Calculated properties

compound, space group, method, result
BaPb2O3, Imma, SevenNet-l3i5 (machine-learned potential), volume of the conventional unit cell 586.5 Å³; number of formula units Z 4; volume per atom 24.44 Å³
Y2Au6Cd, Fmmm, r2SCAN, volume of the conventional unit cell 725.8 Å³; number of atoms in the cell 36
CaMn2SnBi, P3m1, r2SCAN, volume of the conventional unit cell (Z = 1) 135.8 Å³
SrInSn, Pnma, MACE-MPA-0 (machine-learned potential), volume of the conventional unit cell 375.4 Å³; number of atoms in the cell 12; volume per atom 31.28 Å³
YOs3B2, P6/mmm, r2SCAN, volume of the conventional unit cell 79.92 Å³; number of formula units Z 1
ordered Hg0.5Cd0.5Se0.5S0.5, I212121, r2SCAN+rVV10, volume of the conventional unit cell 431.0 Å³; number of atoms in the cell 16
PrSn3, Pm-3m, LDA, volume of the conventional unit cell (4 atoms) 102.4 Å³
Ti6C5N, C2/m, r2SCAN, volume of the conventional unit cell 240.3 Å³; number of atoms in the cell 24